Pd2AuZn6 [P-62m] / r2SCAN / 11 component of the elastic stiffness tensor in Voigt notation 184 GPa / 12 component of the elastic stiffness tensor in Voigt notation 130 GPa / 13 component of the elastic stiffness tensor in Voigt notation 89.7 GPa / 33 component of the elastic stiffness tensor in Voigt notation 153 GPa / 44 component of the elastic stiffness tensor in Voigt notation 20.8 GPa
Mg$_3$Te$_2$Se [Cc] / HSE06 / electronic contribution to the dielectric constant 4.78 / RI 2.19 / refractive index anisotropy (Δn) 0.006 / below-bandgap Fresnel reflectance 0.139 / electronic dipole polarizability 24.5 Å³ per formula unit
Mg$_{15}$BeS$_{16}$ [I$\bar{4}$3m] / r2SCANh / calculated band gap 4.77 eV
SrCa$_2$SnS$_4$ [P2/m] / r2SCAN+rVV10 shifted to the HSE06 gap / calculated offset of the absorption onset above the band gap 0.25 eV / photon energy hν at the 10 per micron onset of direct absorption 3.43 eV / linear absorption coefficient (direct transitions, 589 nm) 0.00 per μm / photovoltaic efficiency limit of a 0.5 μm film from direct optical transitions 6.6 %
NbV$_2$ [P6$_3$/mmc] / r2SCAN / average Bader volume per Nb atom 17.2 Å³ / average Bader volume per V atom 14.0 Å³
CuCrZrS4 [P4122] / r2SCAN / maximum local magnetic moment 2.73 μ_B / μ_0M_s 0.00 T / min(E$_{non}$-FM) − E$_{FM}$ -5 meV per magnetic atom
chalcopyrite-type ZnGeP$_2$, holes / HSE06 with spin–orbit coupling / largest ratio of power factor to scattering time at 300 K 14 ×10¹⁰ W/(m K² s) / largest ratio of power factor to scattering time at 600 K 42 ×10¹⁰ W/(m K² s) / largest ratio of power factor to scattering time at 900 K 76 ×10¹⁰ W/(m K² s)
KSbB$_2$O$_6$ [Cc] / HSE06 / calculated band gap 5.02 eV